DFT results

Zr2TiNi3PdAs4 (Pm)
functional: HSE06+SOC
undoped conductivity over relaxation time (300 K): 20 ×10¹⁸ per Ω m s
undoped conductivity over relaxation time (600 K): 22 ×10¹⁸ per Ω m s
undoped conductivity over relaxation time (900 K): 25 ×10¹⁸ per Ω m s

Ag2In2GeSe6 (Cc)
functional: r²SCAN+SOC
remark: The undoped crystal's own electrons and holes change the coefficient by 10 μV/K or more up to 10¹⁹ per cm³ at 900 K, and the second set's often at heavier doping and lower temperature too. Those values, of which some even have their sign reversed, hang on the gap, and on giving electrons and holes the same relaxation time. r2SCAN usually makes a gap too narrow. HSE06 gives these bands a gap of 1.34 eV
undoped conductivity over relaxation time (best conducting, 600 K): 0.0021 ×10¹⁸ per Ω m s
undoped conductivity over relaxation time (best conducting, 900 K): 0.055 ×10¹⁸ per Ω m s
undoped conductivity over relaxation time (second, 600 K): 0.0018 ×10¹⁸ per Ω m s
undoped conductivity over relaxation time (second, 900 K): 0.048 ×10¹⁸ per Ω m s
undoped conductivity over relaxation time (third, 600 K): 0.0018 ×10¹⁸ per Ω m s
undoped conductivity over relaxation time (third, 900 K): 0.046 ×10¹⁸ per Ω m s

NiRhAs (nickel rhodium arsenide) (P4/nmm)
functional: r²SCAN+SOC
remark: The undoped crystal's own electrons and holes change the coefficient by 10 μV/K or more up to 10²¹ per cm³ at 300 K, up to 10²¹ at 600 K and up to 10²¹ at 900 K, and the second set's often at heavier doping and lower temperature too. Those values, of which some even have their sign reversed, hang on the overlap, and on giving electrons and holes the same relaxation time. r2SCAN can close a real gap. HSE06 gives these bands no gap
undoped conductivity over relaxation time (a, 300 K): 240 ×10¹⁸ per Ω m s
undoped conductivity over relaxation time (a, 600 K): 240 ×10¹⁸ per Ω m s
undoped conductivity over relaxation time (a, 900 K): 240 ×10¹⁸ per Ω m s
undoped conductivity over relaxation time (c, 300 K): 170 ×10¹⁸ per Ω m s
undoped conductivity over relaxation time (c, 600 K): 170 ×10¹⁸ per Ω m s
undoped conductivity over relaxation time (c, 900 K): 170 ×10¹⁸ per Ω m s

KPd2O3 (potassium palladium oxide) (R-3m)
functional: r²SCAN+SOC
remark: The undoped crystal's own electrons and holes change the coefficient by 10 μV/K or more up to 10¹⁹ per cm³ at 600 K and up to 10²⁰ at 900 K, and the second set's often at heavier doping and lower temperature too. Those values hang on the gap, and on giving electrons and holes the same relaxation time. r2SCAN usually makes a gap too narrow. HSE06 gives these bands a gap of 1.71 eV
undoped conductivity over relaxation time (300 K): 0.00030 ×10¹⁸ per Ω m s
undoped conductivity over relaxation time (600 K): 0.094 ×10¹⁸ per Ω m s
undoped conductivity over relaxation time (900 K): 0.71 ×10¹⁸ per Ω m s